First-principles data

r2SCAN+rVV10 run on rhombohedral LaCuO3(01-12)/trigonal CaMg2Sb2(0001) finished: closest atomic contact across the interface = 1.93 angstrom, interface dipole = 3.36 eV
r2SCAN+rVV10 run on hexagonal Ru(10-10)/hexagonal SrAgP(10-12), lattice match 2 finished: closest atomic contact across the interface = 2.32 angstrom, interface dipole = 1.64 eV
r2SCAN+rVV10 run on orthorhombic TiSi(001)/cubic GaN(111)A finished: closest atomic contact across the interface = 1.76 angstrom, interface dipole = -1.48 eV
r2SCAN+rVV10 run on β-W(110)/orthorhombic Sr3GeO(100) finished: closest atomic contact across the interface = 2.13 angstrom, interface dipole = 3.07 eV